Computed values

hexagonal Sc4InN3 (P63/mmc, hexagonal) / r²SCAN / unscreened free-carrier plasma energy ħω_p: 3.82 eV / smallest principal Drude plasma energy ħω_p: 0.92 eV / lowest plasmon frequency: 13.22 eV / plasmonic FOM (−Re ε/Im ε) at 633 nm: 0.00 / percentage of solar radiation absorbed by an opaque slab: 53 % / light transmittance τv of a 10 nm layer: 50 %
trigonal Hf10AuSn7 (P-31m, trigonal) / r²SCAN / unscreened free-carrier plasma energy ħω_p: 2.79 eV / smallest principal Drude plasma energy ħω_p: 1.90 eV / lowest plasmon frequency: 16.35 eV / percentage of solar radiation absorbed by an opaque slab: 47 % / light transmittance τv of a 10 nm layer: 27 % / width of the photon-energy range with hyperbolic dispersion: 0.00 eV
cubic ZrVFe4 (F-43m, cubic) / r²SCAN / unscreened free-carrier plasma energy ħω_p: 3.48 eV / lowest plasmon frequency: 9.46 eV / plasmonic FOM (−Re ε/Im ε) at 633 nm: 0.11 / percentage of solar radiation absorbed by an opaque slab: 39 % / light transmittance τv of a 10 nm layer: 18 % / absorptive part ε2 of the interband dielectric function averaged from 800 to 2500 nm: 44
Mg8In2Sn (C2/m) / r²SCAN / unscreened free-carrier plasma energy ħω_p: 6.57 eV / smallest principal Drude plasma energy ħω_p: 6.46 eV / lowest plasmon frequency: 11.66 eV / plasmonic FOM (−Re ε/Im ε) at 633 nm: 1.4 / percentage of solar radiation absorbed by an opaque slab: 17 % / light transmittance τv of a 10 nm layer: 16 %
monoclinic V8MoRu2 (C2/m, monoclinic) / r²SCAN / unscreened free-carrier plasma energy ħω_p: 4.87 eV / smallest principal Drude plasma energy ħω_p: 4.59 eV / lowest plasmon frequency: 10.71 eV / percentage of solar radiation absorbed by an opaque slab: 35 % / light transmittance τv of a 10 nm layer: 13 % / width of the photon-energy range with hyperbolic dispersion: 0.00 eV
rhombohedral SnVS2 (R-3m, rhombohedral) / r²SCAN / unscreened free-carrier plasma energy ħω_p: 3.73 eV / lowest plasmon frequency: 19.26 eV / percentage of solar radiation absorbed by an opaque slab: 46 % / absorptive part ε2 of the interband dielectric function averaged from 800 to 2500 nm: 25
orthorhombic Rh6Al5Si (Immm, orthorhombic) / r²SCAN / unscreened free-carrier plasma energy ħω_p: 5.12 eV / smallest principal Drude plasma energy ħω_p: 4.27 eV / lowest plasmon frequency: 20.34 eV / plasmonic FOM (−Re ε/Im ε) at 633 nm: 0.00 / percentage of solar radiation absorbed by an opaque slab: 46 % / light transmittance τv of a 10 nm layer: 38 %
cubic Fe2TaSn (Fm-3m, cubic) / r²SCAN / unscreened free-carrier plasma energy ħω_p: 3.62 eV / lowest plasmon frequency: 19.18 eV / percentage of solar radiation absorbed by an opaque slab: 48 % / light transmittance τv of a 10 nm layer: 25 % / absorptive part ε2 of the interband dielectric function averaged from 800 to 2500 nm: 23
monoclinic BaNiIn (C2/m, monoclinic) / r²SCAN / unscreened free-carrier plasma energy ħω_p: 3.08 eV / smallest principal Drude plasma energy ħω_p: 1.81 eV / lowest plasmon frequency: 9.58 eV / plasmonic FOM (−Re ε/Im ε) at 633 nm: 0.26 / percentage of solar radiation absorbed by an opaque slab: 44 % / light transmittance τv of a 10 nm layer: 38 %
orthorhombic Ba2SrGa2Si2 (Immm, orthorhombic) / r²SCAN / unscreened free-carrier plasma energy ħω_p: 2.25 eV / smallest principal Drude plasma energy ħω_p: 0.72 eV / lowest plasmon frequency: 10.89 eV / interband transition threshold: 0.35 eV / percentage of solar radiation absorbed by an opaque slab: 58 % / light transmittance τv of a 10 nm layer: 33 %
La2Pt3Ga5 (Ibam) / r²SCAN / unscreened free-carrier plasma energy ħω_p: 2.63 eV / smallest principal Drude plasma energy ħω_p: 2.37 eV / lowest plasmon frequency: 13.76 eV / plasmonic FOM (−Re ε/Im ε) at 633 nm: 0.04 / percentage of solar radiation absorbed by an opaque slab: 44 % / light transmittance τv of a 10 nm layer: 32 %
tetragonal YTiGe (P4/nmm, tetragonal) / r²SCAN / unscreened free-carrier plasma energy ħω_p: 2.79 eV / smallest principal Drude plasma energy ħω_p: 1.72 eV / lowest plasmon frequency: 15.46 eV / percentage of solar radiation absorbed by an opaque slab: 53 % / light transmittance τv of a 10 nm layer: 26 % / width of the photon-energy range with hyperbolic dispersion: 0.00 eV